DFT results

formula, space group, functional, formation energy referenced to the I-42d phases of ZnSiAs2 and ZnSiSb2 [meV/atom]
Zn2Si2SbAs3, C2, LDA, 17.59